Calculated properties

formula; symmetry; theory; result
BePbS₂; P3m1, No. 156; rev-vdW-DF2; cell volume V (Z = 1) 89.39 Å³
GdNi5As3; Cmcm; PBE+U; "cell volume V 529.9 Å³; number of atoms in the cell 36; volume per atom 14.72 Å³"
BiGa₂N₃; Imm2, No. 44; MACE-MPA-0+D3(BJ) (machine-learned potential); cell volume V (12 atoms) 166.0 Å³
GdSi; Pnma, No. 62; vdW-DF-cx; "cell volume V 174.5 Å³; number of formula units Z 4; volume per atom 21.81 Å³"
AsF₆Rh; R-3, No. 148; SevenNet-l3i5 (machine-learned potential); "cell volume V (hexagonal axes) 350.2 Å³; number of atoms in the cell 24; volume per atom 14.59 Å³"
CsGa₃In₆Ir₂; P6/mmm, No. 191; r2SCAN; "cell volume V (Z = 1) 273.6 Å³; volume per atom 22.80 Å³"
Nb2N; Pnnm; r2SCAN; cell volume V (6 atoms) 80.76 Å³
Co₃GeMoSi₃; P1, No. 1; r2SCAN; cell volume V (8 atoms) 97.07 Å³
AlBiS₂; C2/c, No. 15; r2SCAN; "cell volume V 352.7 Å³; number of atoms in the cell 16"
Ba₂Ga₃Sn; Pmm2, No. 25; PBEsol+D3(BJ); cell volume V (Z = 1) 168.2 Å³
S₄V₃; Pnnm, No. 58; r2SCAN; cell volume V (14 atoms) 225.4 Å³
Hf₂O₈SnZr; Immm, No. 71; PBE; cell volume V (24 atoms) 310.6 Å³
F₄MgZn; Cmmm, No. 65; SevenNet-l3i5 (machine-learned potential); "cell volume V 141.2 Å³; number of formula units Z 2"
BrCuTe; P2₁/c, No. 14; r²SCAN+rVV10; cell volume V (12 atoms) 320.8 Å³
CuRhTe₄; P2/m, No. 10; r2SCAN; "cell volume V (Z = 1) 154.7 Å³; volume per atom 25.79 Å³"
AgCuGeHgTe₄; I-4, No. 82; r2SCAN; "cell volume V 486.9 Å³; number of formula units Z 2"